At the r²SCAN level, CaAl₂SiO₆ (No. 9) (evaluated at temperature T = 300 K) shows a frequency ω at which the normalized cumulative κ_L of 100 nm grains reaches 50% of 112 cm-1 and a frequency ω at which the normalized cumulative κ_L of 100 nm grains reaches 90% of 324 cm-1.

According to r2SCAN+rVV10, VOF₃ (No. 14) (evaluated at temperature T = 300 K) has a frequency ω at which the normalized cumulative κ_L of 100 nm grains reaches 50% of 72 cm-1 and a frequency ω at which the normalized cumulative κ_L of 100 nm grains reaches 90% of 255 cm-1.

At the r2SCAN+rVV10 level, Cd3ZnSe4 (P-43m) (at 300 K) shows a frequency ω at which the normalized cumulative κ_L of 100 nm grains reaches 50% of 37 cm-1 and a frequency ω at which the normalized cumulative κ_L of 100 nm grains reaches 90% of 91 cm-1.

According to r2SCAN+U, zinc-blende CoO (F-43m) (at 300 K) has a frequency ω at which the normalized cumulative κ_L of 100 nm grains reaches 50% of 113 cm-1 and a frequency ω at which the normalized cumulative κ_L of 100 nm grains reaches 90% of 180 cm-1.

At the r²SCAN level, VCr2Ga (Ama2) (at 300 K) shows a frequency ω at which the normalized cumulative κ_L of 100 nm grains reaches 50% of 130 cm-1 and a frequency ω at which the normalized cumulative κ_L of 100 nm grains reaches 90% of 210 cm-1.

At the r2SCAN+rVV10 level, Ga₂Te₂Se (No. 9) (evaluated at temperature T = 300 K) shows a frequency ω at which the normalized cumulative κ_L of 100 nm grains reaches 50% of 37 cm-1 and a frequency ω at which the normalized cumulative κ_L of 100 nm grains reaches 90% of 84 cm-1.

According to r²SCAN, Ba₃AlO₄ (No. 62) (evaluated at temperature T = 300 K) has a frequency ω at which the normalized cumulative κ_L of 100 nm grains reaches 50% of 44 cm-1 and a frequency ω at which the normalized cumulative κ_L of 100 nm grains reaches 90% of 174 cm-1.

According to r²SCAN, Ca₂BN₂F (No. 62) (evaluated at temperature T = 300 K) has a frequency ω at which the normalized cumulative κ_L of 100 nm grains reaches 50% of 105 cm-1 and a frequency ω at which the normalized cumulative κ_L of 100 nm grains reaches 90% of 207 cm-1.

At the r2SCAN+U level, CaNi₂O₄ (No. 13) (evaluated at temperature T = 600 K) shows a frequency ω at which the normalized cumulative κ_L of 100 nm grains reaches 50% of 84 cm-1 and a frequency ω at which the normalized cumulative κ_L of 100 nm grains reaches 90% of 264 cm-1.

At the r²SCAN level, α-Bi₂Ti₄O₁₁ (evaluated at temperature T = 300 K) shows a frequency ω at which the normalized cumulative κ_L of 100 nm grains reaches 50% of 104 cm-1 and a frequency ω at which the normalized cumulative κ_L of 100 nm grains reaches 90% of 341 cm-1.

At the r2SCAN+U level, Ba3NiRu2O9 (P63/mmc) (at 300 K) shows a frequency ω at which the normalized cumulative κ_L of 100 nm grains reaches 50% of 66 cm-1 and a frequency ω at which the normalized cumulative κ_L of 100 nm grains reaches 90% of 208 cm-1.

At the r2SCAN+U level, Zn₂V₃O₈ (No. 12) (evaluated at temperature T = 300 K) shows a frequency ω at which the normalized cumulative κ_L of 100 nm grains reaches 50% of 79 cm-1 and a frequency ω at which the normalized cumulative κ_L of 100 nm grains reaches 90% of 294 cm-1.

According to r2SCAN+rVV10, Ba₄Te₃Se (No. 47) (evaluated at temperature T = 600 K) has a frequency ω at which the normalized cumulative κ_L of 100 nm grains reaches 50% of 47 cm-1 and a frequency ω at which the normalized cumulative κ_L of 100 nm grains reaches 90% of 82 cm-1.

According to r2SCAN+rVV10, InSbTe₂ (No. 160) (evaluated at temperature T = 300 K) has a frequency ω at which the normalized cumulative κ_L of 100 nm grains reaches 50% of 35 cm-1 and a frequency ω at which the normalized cumulative κ_L of 100 nm grains reaches 90% of 109 cm-1.

According to r2SCAN+rVV10, MgHgSn₂As₄ (No. 82) (evaluated at temperature T = 300 K) has a frequency ω at which the normalized cumulative κ_L of 100 nm grains reaches 50% of 51 cm-1 and a frequency ω at which the normalized cumulative κ_L of 100 nm grains reaches 90% of 102 cm-1.

At the r2SCAN+U level, CoSc₂IrO₈ (No. 65) (evaluated at temperature T = 600 K) shows a frequency ω at which the normalized cumulative κ_L of 100 nm grains reaches 50% of 92 cm-1 and a frequency ω at which the normalized cumulative κ_L of 100 nm grains reaches 90% of 324 cm-1.